DFT results

Task: estimate the r2SCAN meta-GGA result for NbCoO<sub>4</sub> in C2/m.
Answer: unit-cell volume (24 atoms) 281.3 Å³